Rb2OsF6 (P-3m1), 189Os Mössbauer spectrum by r²SCAN -> isomer shift against a source of ¹⁸⁹Ir (Os) 1.45 mm/s
OsTlF6 (No. 166), 189Os Mössbauer spectrum by r²SCAN -> isomer shift against a source of ¹⁸⁹Ir (Os) 0.16 mm/s